Task: estimate the r2SCAN meta-GGA result for tetragonal Zr2O (space group P4_2/mnm).
Answer: unit cell volume (Z = 2) 96.17 Å³ and volume per atom 16.03 Å³

Q: What does r2SCAN meta-GGA give for triclinic ordered HfGe0.125Si0.875 (space group P-1)?
A: The unit cell volume is 546.2 Å³ and the number of atoms in the cell is 32.

Task: estimate the r²SCAN+rVV10 result for orthorhombic Fe7C3 (space group Pnma).
Answer: unit cell volume 361.6 Å³ and number of formula units Z 4

Q: What does r²SCAN+rVV10 give for rhombohedral Ni3Bi2Se2 (space group R-3m)?
A: The unit cell volume (hexagonal axes, Z = 3) is 391.0 Å³.

Task: estimate the r²SCAN+rVV10 result for tetragonal BaIn4Te3 (space group I4/mcm).
Answer: unit cell volume 1058 Å³ and number of formula units Z 4

Q: What does DFT (PBEsol) give for rhombohedral AlGaO3 (space group R3c)?
A: The unit cell volume (hexagonal axes) is 273.4 Å³ and the number of formula units Z is 6.

Task: estimate the HSE06 hybrid DFT result for monoclinic Ba2MgSi2O7.
Answer: unit cell volume 718.6 Å³ and number of formula units Z 4

Task: estimate the r2SCAN meta-GGA result for tetragonal Cd3ZnSe4 (space group I-42m).
Answer: unit cell volume 434.7 Å³ and number of formula units Z 2

Task: estimate the PET-OMAD-S (machine-learned potential) result for AgAu (space group P4/mmm).
Answer: unit cell volume 33.51 Å³, number of atoms in the cell 2 and volume per atom 16.75 Å³

Task: estimate the optB88-vdW result for hexagonal AuH (space group P6_3mc).
Answer: unit cell volume (Z = 2) 51.61 Å³

Q: What does PET-OMAD-S (machine-learned potential) give for cubic K2SiF6 (space group Fm-3m)?
A: The unit cell volume is 530.8 Å³ and the number of formula units Z is 4.

Q: What does r2SCAN meta-GGA give for rhombohedral Cu3BO3 (space group R-3c)?
A: The unit cell volume (hexagonal axes, Z = 6) is 492.2 Å³.

Task: estimate the HSE06 hybrid DFT result for Ge(SO4)2 (space group P21/c).
Answer: unit cell volume 255.6 Å³ and number of atoms in the cell 22

Q: What does r2SCAN meta-GGA give for Sr2RuPdN (space group P4/mmm)?
A: The unit cell volume (5 atoms) is 107.2 Å³ and the volume per atom is 21.44 Å³.

Q: What does r²SCAN+U give for triclinic NiV11O18 (space group P1)?
A: The unit cell volume (30 atoms) is 302.7 Å³ and the volume per atom is 10.09 Å³.

Task: estimate the r²SCAN+U result for orthorhombic KDy2NiO5 (space group Immm).
Answer: unit cell volume (Z = 2) 235.1 Å³